DFT results

According to DFT (PBE), HO–Si(O)(O)–O–Si–NH2 dimers at +1% strain has a destabilisation due to strain and steric congestion of -0.09 eV per dimer.